LaCuOSe (100) [P4/nmm] with a Ga$_2$O$_3$ (100) [C2/m] overlayer by r2SCAN+rVV10 → ideal work of separation (W$_{sep}$) 0.769 J/m^2, minimum interfacial distance 2.01 Å, interface dipole potential step ΔV 0.836 eV
GeO$_2$ (110) [P4$_2$/mnm] with a SnS$_2$ (0001) [P$\bar{3}$m1] overlayer by r2SCAN+rVV10 → ideal work of separation (W$_{sep}$) 0.29 J/m^2, minimum interfacial distance 3.00 Å, interface dipole potential step ΔV -0.06 eV
P-421m BaSe3(100) on F-43m ZnTe(111)B by r2SCAN+rVV10 → ideal work of separation (W$_{sep}$) 0.68 J/m^2, minimum interfacial distance 2.42 Å, interface dipole potential step ΔV -0.38 eV
Dy$_2$O$_2$Te (103) [I4/mmm] with a Pt (110) [Fm$\bar{3}$m] overlayer by r2SCAN+rVV10 (remark: this method failed a lab check: work of separation) → ideal work of separation (W$_{sep}$) 2.21 J/m^2
BaTiO$_3$ (100) [Amm2] with a SrMg (110) [Pm$\bar{3}$m] overlayer by r2SCAN+rVV10 (remark: this method failed a lab check: work of separation) → ideal work of separation (W$_{sep}$) 2.13 J/m^2
Fm-3m YN(100) on P63/mmc BaNiO3(11-20) by r2SCAN+rVV10 → ideal work of separation (W$_{sep}$) 1.11 J/m^2, minimum interfacial distance 2.27 Å, interface dipole potential step ΔV -0.83 eV
Y$_2$SiO$_5$ (20$\bar{1}$) [C2/c] with a KErTe$_2$ (10$\bar{1}$4) [R$\bar{3}$m] overlayer by r2SCAN+rVV10 → ideal work of separation (W$_{sep}$) 0.78 J/m^2, minimum interfacial distance 2.02 Å, interface dipole potential step ΔV 0.41 eV
Au (111)/quartz-structured GeO$_2$ (0001) interface by r2SCAN+rVV10 (remark: this method failed a lab check: a work of adhesion's change between two substrates) → separation work 0.42 J/m^2, W$_{ad}$ (capped at 2γ_metal) 0.42 J/m^2, contact angle 131 degrees
Fm-3m Co2MnGa(100) on P-6m2 NbN(10-10) by r2SCAN+rVV10 → ideal work of separation (W$_{sep}$) 2.96 J/m^2, minimum interfacial distance 1.94 Å, contact potential difference V$_{CPD}$ -1.74 eV
Pnma PtSi(100) on P4/nmm InBi(001) by r2SCAN+rVV10 → ideal work of separation (W$_{sep}$) 1.15 J/m^2, minimum interfacial distance 2.66 Å, contact potential difference V$_{CPD}$ 0.607 eV
Pnma CuSbS2(001) on Pm-3m SrZrO3(100) by r2SCAN+rVV10 → ideal work of separation (W$_{sep}$) 0.78 J/m^2, minimum interfacial distance 1.96 Å, interface dipole potential step ΔV 1.10 eV
Mg$_3$NF$_3$ (100) [Pm$\bar{3}$m] with a Ta (100) [Im$\bar{3}$m] overlayer by r2SCAN+rVV10 (remark: this method failed a lab check: work of separation) → ideal work of separation (W$_{sep}$) 1.31 J/m^2